MACE-MPA-0 (machine-learned potential) predicts that CrWCu2Al2 (space group P4mm) has a volume of the conventional unit cell (6 atoms) of 81.08 Å³ and a volume per atom of 13.51 Å³. rVV10 predicts that C2Si2SnTi (space group P3m1, trigonal) has a volume of the conventional unit cell of 88.12 Å³ and a number of atoms in the cell of 6. rev-vdW-DF2 predicts that Cl2Fe (space group C2/m, monoclinic) (remark: not the ground state) has a volume of the conventional unit cell (6 atoms) of 124.0 Å³ and a volume per atom of 20.67 Å³. r2SCAN predicts that LiMg3Mn2Te6 (space group P1) has a volume of the conventional unit cell of 388.7 Å³ and a number of atoms in the cell of 12. PBEsol gives TaMoAsBi (space group Imm2) a volume of the conventional unit cell of 164.3 Å³ and a number of atoms in the cell of 8. HSE06 predicts that Hf3RhCo2Al3 (space group P-62m) (remark: doubtful: it relaxed to a cell whose proportions differ from the given one's by over 8%) has a volume of the conventional unit cell (9 atoms) of 141.1 Å³. r²SCAN+rVV10 predicts that BiO6SbW (space group Pca21, orthorhombic) has a volume of the conventional unit cell (36 atoms) of 484.2 Å³. PBEsol predicts that BiH56I9N4Si24 (space group P-1, triclinic) (remark: doubtful) has a volume of the conventional unit cell of 1762 Å³ and a number of formula units Z of 1. SevenNet-l3i5 (machine-learned potential) predicts that As2Cs2Ga2O (space group C2/m, monoclinic) has a volume of the conventional unit cell (Z = 2) of 395.6 Å³. PET-OMAD-S (machine-learned potential) gives MgN2Sn (space group P-6m2, hexagonal) a volume of the conventional unit cell of 51.85 Å³ and a number of formula units Z of 1. r2SCAN gives CoCrFe6Ni6Pt2 (space group Cm, monoclinic) (remark: doubtful) a volume of the conventional unit cell of 387.4 Å³, a number of atoms in the cell of 32 and a volume per atom of 12.10 Å³. HSE06 gives Ge4SSe2Te (space group C2/m, monoclinic) a volume of the conventional unit cell (16 atoms) of 361.5 Å³ and a volume per atom of 22.59 Å³. LDA predicts that fluorite-type CoSi2 (space group Fm-3m) has a volume of the conventional unit cell (12 atoms) of 147.7 Å³ and a volume per atom of 12.31 Å³. SCAN gives KNa3O2 (space group Pn-3m, cubic) a volume of the conventional unit cell of 195.5 Å³ and a number of formula units Z of 2. HSE06 predicts that CrNV (space group P-31m, trigonal) has a volume of the conventional unit cell of 173.3 Å³ and a number of atoms in the cell of 18. HSE06 predicts that HgMgSe2 (space group Cm, monoclinic) has a volume of the conventional unit cell of 445.2 Å³ and a number of formula units Z of 4. r2SCAN predicts that As3Nb2Ru3Ti (space group Imm2, orthorhombic) has a volume of the conventional unit cell of 310.3 Å³ and a number of formula units Z of 2. MS2 predicts that Cu3Au-type Pt3Sn has a volume of the conventional unit cell (Z = 1) of 63.77 Å³ and a volume per atom of 15.94 Å³. PBE gives BiTe (space group R-3m, rhombohedral) a volume of the conventional unit cell (hexagonal axes) of 202.4 Å³ and a number of atoms in the cell of 6. PET-OMat-S (machine-learned potential) gives BiCa4In (space group P4mm, tetragonal) a volume of the conventional unit cell (Z = 1) of 205.9 Å³. r2SCAN predicts that AgCl6IrK2 (space group P-3m1, trigonal) has a volume of the conventional unit cell of 278.4 Å³, a number of atoms in the cell of 10 and a volume per atom of 27.84 Å³. r²SCAN+U predicts that O8P2Rb2V (space group Pnma, orthorhombic) has a volume of the conventional unit cell of 857.5 Å³ and a number of atoms in the cell of 52. HSE06 gives Ca2SnTe3 (space group Immm, orthorhombic) a volume of the conventional unit cell of 391.8 Å³ and a number of formula units Z of 2. PBEsol gives Al3Ga3Zn2 (space group C2/m, monoclinic) a volume of the conventional unit cell (16 atoms) of 257.3 Å³.